When orthorhombic InOBr [Pmmn, No. 59] is calculated with r2SCAN, the net moment is 0.0 μB per atom. We ran r2SCAN on trigonal Cs3BaSbTe [P3m1, No. 156] and found that its net moment is 0.0 μB per atom. When cubic CuCl [P-43m, No. 215] is calculated with r2SCAN, the net moment is 0.0 μB per atom. We ran r2SCAN+D4 on AuAsTe [Pca21] and found that its net moment is 0.0 μB per atom.